First-principles data

H3 Li5 O4 in Ama2, no. 40
functional: r2SCAN meta-GGA
unit-cell volume: 375.4 Å³
number of formula units Z: 4